DFT results

With r2SCAN meta-GGA, we obtain for NbCoP (space group Pnma) a unit cell volume (12 atoms) of 151.9 Å³ and a volume per atom of 12.66 Å³.

With r2SCAN meta-GGA, we obtain for LuAlI4 (space group P2/c) a conventional cell volume (12 atoms) of 511.2 Å³.

Calculations on BaHfN₂O₈ (space group P3̄) with MACE-MPA-0 (machine-learned potential) yield a unit cell volume of 155.3 Å³ and a number of formula units Z of 1.

Calculations on LaTcO₃ (space group Pnma) with r2SCAN meta-GGA yield a unit cell volume (20 atoms) of 255.4 Å³.

Calculations on Na₂H₆PtO₆ (space group P3̄) with SCAN+rVV10 yield a unit cell volume of 127.1 Å³ and a number of formula units Z of 1.

With r2SCAN meta-GGA, we obtain for SiW2AlC2 (space group P63/mmc) a cell volume of 136.9 Å³ and a number of atoms in the cell of 12.

With DFT (PBEsol), we obtain for Sb₂B₃N₅ (space group R3m) a volume of the unit cell (hexagonal axes) of 283.3 Å³ and a number of formula units Z of 3.

With DFT (PBEsol), we obtain for Zr₂ZnAl (space group Pmmm) a cell volume V (Z = 1) of 73.05 Å³.

With r2SCAN+rVV10, we obtain for Mg₂PdIn (space group P4/mmm) a volume of the conventional unit cell of 73.25 Å³ and a number of atoms in the cell of 4.

Calculations on TaZrC₂ (space group I4₁/amd) with PET-MAD-S 1.6 (machine-learned potential) yield a unit-cell volume (16 atoms) of 192.5 Å³.

With r2SCAN+U, we obtain for Sc2V2O7 (space group C2/m) a unit cell volume of 280.3 Å³ and a number of formula units Z of 2.

Calculations on Co₅Cu (space group P6̄m2) with DFT (PBEsol) yield a unit-cell volume (Z = 1) of 63.15 Å³.